r2SCAN meta-GGA gives La2Rh4Sn3Sb (P-4m2, #115) a hull distance of 22 meV/atom, a cohesive energy of 5.03 eV per atom, a Fermi-level density of states of 0.55 per eV per atom, an unenhanced Sommerfeld coefficient γ of 12.9 mJ/(mol K²), a crystal density of 8.87 g/cm³ and a SOC-corrected formation energy of -0.837 eV per atom. r²SCAN+rVV10 predicts that GdRhI (P-3m1, #164) has a hull distance of 10 meV/atom, a cohesive energy of 4.98 eV per atom, a Fermi-level density of states of 0.11 per eV per atom, an unenhanced Sommerfeld coefficient γ of 0.78 mJ/(mol K²), a crystal density of 7.35 g/cm³ and a SOC-corrected formation energy of -1.116 eV per atom. r2SCAN meta-GGA gives ZrTi2Pd4As4 (Pm) a hull distance of 12 meV/atom, a cohesive energy of 4.70 eV per atom, a Fermi-level density of states of 0.15 per eV per atom, an unenhanced Sommerfeld coefficient γ of 4.0 mJ/(mol K²) and a crystal density of 8.01 g/cm³. r²SCAN+rVV10 gives tantalum oxide tribromide (TaOBr3) (C2/m, #12) a constant-volume heat capacity at 50 K of 48.0 J/(mol K), a constant-volume heat capacity at 100 K of 79.5 J/(mol K), a constant-volume heat capacity at 200 K of 104.5 J/(mol K), a constant-volume heat capacity at 298 K of 113.5 J/(mol K), a constant-volume heat capacity at 600 K of 121.0 J/(mol K) and a constant-volume heat capacity at 1000 K of 123.5 J/(mol K). r2SCAN meta-GGA predicts that YSc6Mg (P-6m2, #187) has a hull distance of 88 meV/atom, a cohesive energy of 3.69 eV per atom, a Fermi-level density of states of 0.88 per eV per atom, an unenhanced Sommerfeld coefficient γ of 16.56 mJ/(mol K²) and a crystal density of 3.08 g/cm³. PBEsol+DMFT predicts that K2MoBr6 (R-3, #148) has a Sommerfeld coefficient of 109.35 mJ/(mol K²). r2SCAN meta-GGA gives Ca2Pd9Ga3 (C2/c, #15) a hull distance of 0.0 meV/atom, a cohesive energy of 4.25 eV per atom, a Fermi-level density of states of 0.39 per eV per atom, an unenhanced Sommerfeld coefficient γ of 12.9 mJ/(mol K²) and a crystal density of 8.92 g/cm³. r2SCAN meta-GGA predicts that Ba2GaSn2 (C2/m) has a hull distance of 57 meV/atom, a cohesive energy of 3.37 eV per atom, a Fermi-level density of states of 0.32 per eV per atom, an unenhanced Sommerfeld coefficient γ of 3.75 mJ/(mol K²), a crystal density of 5.69 g/cm³ and a SOC-corrected formation energy of -0.687 eV per atom. r2SCAN meta-GGA predicts that TiTaRh2 (P4/mmm, #123) has a hull distance of 78 meV/atom, a cohesive energy of 6.49 eV per atom, a Fermi-level density of states of 0.81 per eV per atom, an unenhanced Sommerfeld coefficient γ of 7.64 mJ/(mol K²), a crystal density of 11.85 g/cm³ and a SOC-corrected formation energy of -0.610 eV per atom. PBEsol+DMFT predicts that TaMoIr2 (I-4m2) has a Sommerfeld coefficient of 9.452 mJ/(mol K²). PBEsol+DMFT gives a slab cut parallel to the (100) plane of ZrCo2P2 (~7 Å thick, indexed on the ordered crystal's axes) a Sommerfeld coefficient of 10.725 mJ/(mol K²). r²SCAN+U gives MnP2O8 (C2/c, #15) a constant-volume heat capacity at 50 K of 18 J/(mol K), a constant-volume heat capacity at 100 K of 57 J/(mol K), a constant-volume heat capacity at 200 K of 126 J/(mol K), a constant-volume heat capacity at 298 K of 170 J/(mol K), a constant-volume heat capacity at 600 K of 233 J/(mol K) and a constant-volume heat capacity at 1000 K of 257 J/(mol K). r²SCAN+rVV10 predicts that Ag2IrBr6 (P-31m, #162) has a hull distance of 7 meV/atom, a cohesive energy of 2.91 eV per atom, a Fermi-level density of states of 0.88 per eV per atom, an unenhanced Sommerfeld coefficient γ of 18.63 mJ/(mol K²), a crystal density of 6.13 g/cm³ and a SOC-corrected formation energy of -0.371 eV per atom. r2SCAN meta-GGA gives chalcopyrite BeSiAs2 (I-42d) a softest optical mode frequency at q = 0 (negative if unstable) of 128.4 cm^-1, a coefficient of linear expansion at 300 K averaged over the three principal axes of 5.073 ppm/°C, a Grüneisen parameter at 300 K of 0.719, a heat capacity at 300 K under constant pressure of 81.76 J/(mol K) and a S(298.15 K) of 89.92 J/(mol K). r2SCAN meta-GGA predicts that BaOsGa3 (Pm-3m, #221) has a hull distance of 0.0 meV/atom, a cohesive energy of 4.20 eV per atom, a Fermi-level density of states of 0.37 per eV per atom, an unenhanced Sommerfeld coefficient γ of 4.40 mJ/(mol K²), a crystal density of 7.82 g/cm³ and a SOC-corrected formation energy of -0.464 eV per atom. r2SCAN meta-GGA gives MgPdSn4 (I4/mcm, #140) a hull distance of 141 meV/atom, a cohesive energy of 3.28 eV per atom, a Fermi-level density of states of 0.39 per eV per atom, an unenhanced Sommerfeld coefficient γ of 5.58 mJ/(mol K²), a crystal density of 7.13 g/cm³ and a SOC-corrected formation energy of -0.129 eV per atom. PBEsol+DMFT gives CrNi5 (Amm2, #38) a Sommerfeld coefficient of 38.886 mJ/(mol K²). r2SCAN meta-GGA predicts that MgZr2S4 (P2/m, #10) has a hull distance of 74 meV/atom, a cohesive energy of 5.30 eV per atom, a Fermi-level density of states of 0.36 per eV per atom, an unenhanced Sommerfeld coefficient γ of 5.88 mJ/(mol K²) and a crystal density of 3.94 g/cm³. r2SCAN meta-GGA predicts that Ca4MgRh (C2/c, #15) has a hull distance of 29 meV/atom, a cohesive energy of 2.79 eV per atom, a Fermi-level density of states of 0.64 per eV per atom, an unenhanced Sommerfeld coefficient γ of 9.12 mJ/(mol K²) and a crystal density of 2.53 g/cm³. r2SCAN meta-GGA gives PdCu3Au2 (Cmmm, #65) a hull distance of 12 meV/atom, a cohesive energy of 3.87 eV per atom, a Fermi-level density of states of 0.25 per eV per atom, an unenhanced Sommerfeld coefficient γ of 3.48 mJ/(mol K²), a crystal density of 13.61 g/cm³ and a SOC-corrected formation energy of -0.113 eV per atom. r2SCAN meta-GGA gives SrAg4Au (F-43m) a hull distance of 73 meV/atom, a cohesive energy of 3.00 eV per atom, a Fermi-level density of states of 0.38 per eV per atom, an unenhanced Sommerfeld coefficient γ of 5.40 mJ/(mol K²), a crystal density of 9.61 g/cm³ and a SOC-corrected formation energy of -0.209 eV per atom. r2SCAN meta-GGA predicts that Sc8Fe2Ga (C2/m, #12) has a hull distance of 146 meV/atom, a cohesive energy of 4.08 eV per atom, a Fermi-level density of states of 0.57 per eV per atom, an unenhanced Sommerfeld coefficient γ of 14.9 mJ/(mol K²) and a crystal density of 3.86 g/cm³. r²SCAN+U gives copper cobaltite (CuCo2O4) (R3m, #160) a Fermi-level density of states of 0.28 per eV per atom, an unenhanced Sommerfeld coefficient γ of 4.62 mJ/(mol K²) and a crystal density of 6.12 g/cm³. r2SCAN meta-GGA predicts that MgHfCoPt (F-43m) has a hull distance of 15 meV/atom, a cohesive energy of 5.30 eV per atom, a Fermi-level density of states of 0.31 per eV per atom, an unenhanced Sommerfeld coefficient γ of 2.88 mJ/(mol K²), a crystal density of 11.88 g/cm³ and a SOC-corrected formation energy of -0.679 eV per atom. r2SCAN meta-GGA gives KHg2ZnF8 (P-1, #2) a hull distance of 64 meV/atom, a cohesive energy of 2.81 eV per atom, a Fermi-level density of states of 0.25 per eV per atom, an unenhanced Sommerfeld coefficient γ of 7.2 mJ/(mol K²), a crystal density of 5.94 g/cm³ and a SOC-corrected formation energy of -1.955 eV per atom. r2SCAN meta-GGA gives Pd4Cu2Zn3 (P-3m1, #164) a hull distance of 78 meV/atom, a cohesive energy of 3.55 eV per atom, a Fermi-level density of states of 0.25 per eV per atom, an unenhanced Sommerfeld coefficient γ of 5.40 mJ/(mol K²) and a crystal density of 10.18 g/cm³. r2SCAN meta-GGA gives SrCaCoN2 (C2/m, #12) a constant-volume heat capacity at 50 K of 20.5 J/(mol K), a constant-volume heat capacity at 100 K of 53.0 J/(mol K), a constant-volume heat capacity at 200 K of 89.0 J/(mol K), a constant-volume heat capacity at 298 K of 104.5 J/(mol K), a constant-volume heat capacity at 600 K of 119.0 J/(mol K) and a constant-volume heat capacity at 1000 K of 122.5 J/(mol K). DFT (PBEsol) predicts that MgMoRh2 (P4/mmm, #123) has a softest optical mode frequency at q = 0 (negative if unstable) of 136.5 cm^-1, a coefficient of linear expansion at 300 K averaged over the three principal axes of 10.44 ppm/°C, a Grüneisen parameter at 300 K of 2.067, a heat capacity at 300 K under constant pressure of 95.68 J/(mol K) and a S(298.15 K) of 119.96 J/(mol K). r2SCAN meta-GGA predicts that YHfCu2Sn2 (P-3m1, #164) has a hull distance of 5 meV/atom, a cohesive energy of 4.61 eV per atom, a Fermi-level density of states of 0.32 per eV per atom, an unenhanced Sommerfeld coefficient γ of 4.56 mJ/(mol K²), a crystal density of 8.68 g/cm³ and a SOC-corrected formation energy of -0.481 eV per atom. r²SCAN+rVV10 gives NaNdSe2 (R-3m) a constant-volume heat capacity at 50 K of 38.8 J/(mol K), a constant-volume heat capacity at 100 K of 75.2 J/(mol K), a constant-volume heat capacity at 200 K of 92.4 J/(mol K), a constant-volume heat capacity at 298 K of 96.4 J/(mol K), a constant-volume heat capacity at 600 K of 98.8 J/(mol K) and a constant-volume heat capacity at 1000 K of 99.6 J/(mol K). r2SCAN meta-GGA gives Ru2MnSi (P4/mmm, #123) a hull distance of 43 meV/atom, a cohesive energy of 5.65 eV per atom, a Fermi-level density of states of 0.30 per eV per atom, an unenhanced Sommerfeld coefficient γ of 2.84 mJ/(mol K²) and a crystal density of 9.31 g/cm³. r2SCAN meta-GGA predicts that Ti4CoNi (P4/mcc, #124) has a hull distance of 66 meV/atom, a cohesive energy of 4.90 eV per atom, a Fermi-level density of states of 1.15 per eV per atom, an unenhanced Sommerfeld coefficient γ of 16.32 mJ/(mol K²) and a crystal density of 5.82 g/cm³.